- SnGaZn (I4mm, no. 107): DFT-r2SCAN energy of formation 0.22 eV per atom
- NaGeO (I4/mmm): DFT (LDA) (remark: doubtful: it includes the strain energy of another functional's geometry) energy of formation -1.20 eV per atom
- Sc2Ti4Al3C3 (C2/c): DFT-r2SCAN energy of formation -0.77 eV per atom
- MgWAg2 (Pmma): DFT-r2SCAN energy of formation -0.04 eV per atom
- AlGaIn4N3As3 (Cm, no. 8): DFT-r2SCAN energy of formation -0.17 eV per atom
- TaRh31 (Pm-3m): DFT-r2SCAN energy of formation -0.07 eV per atom
- SbTeSe (C2/m, no. 12): r2SCAN+rVV10 energy of formation -0.15 eV per atom
- GaCaSrGe (Amm2, no. 38): DFT-r2SCAN energy of formation -0.66 eV per atom
- Pt2ZrSe5Te (Cm, no. 8), two-dimensional (2D) nanosheet, 1L: rVV10 energy of formation -0.46 eV per atom
- In2Zn2ScLu3 (I4mm, no. 107): DFT-PBEsol energy of formation -0.41 eV per atom
- AgRuMo6 (Pm-3, no. 200): BEEF-vdW energy of formation 0.26 eV per atom
- RbSi3As3 (Pbam, no. 55): r2SCAN+rVV10 energy of formation -0.33 eV per atom
- Hf4NiGa (P4/mcc): DFT (LDA) (remark: doubtful: it includes the strain energy of another functional's geometry) energy of formation -0.37 eV per atom
- Zn5Mg2O7 (Imm2, no. 44), Imm2 ordering, 43% unlike pairs: DFT-r2SCAN energy of formation -2.01 eV per atom
- Ir2CuPtAl4 (C222): DFT-PBEsol energy of formation -0.78 eV per atom
- huntite-type YAl3B4O12: rVV10 energy of formation -3.01 eV per atom
- SnSr3O4 (Pca2_1, no. 29): DFT-r2SCAN energy of formation -2.56 eV per atom
- MoZrSi2C4 (P3m1, no. 156), P3m1 ordering, 30% unlike pairs: AM05 (remark: doubtful: it includes the strain energy of another functional's geometry) energy of formation 0.18 eV per atom
- CaSc2Pd9 (R-3m): DFT-r2SCAN energy of formation -0.58 eV per atom
- SnCaN2 (R-3m, no. 166): r2SCAN+rVV10 energy of formation -0.70 eV per atom
- Al5NiNbTi (P2, no. 3): DFT-HSE06 (remark: doubtful: it includes the strain energy of another functional's geometry) energy of formation -0.37 eV per atom
- GaSiP (R3m, no. 160): BLYP energy of formation -0.28 eV per atom
- Al12Cr (Im-3, no. 204): DFT-HSE06 energy of formation 0.01 eV per atom
- Zr4ZnN2S (P-6m2, no. 187): DFT-r2SCAN energy of formation -1.45 eV per atom